{"formula": "SnZrSe4", "sg": "P-3m1", "xc": "r2SCAN+D3(BJ)", "volume of the conventional unit cell (6 atoms) [Å³]": 155.5, "volume per atom [Å³]": 25.91}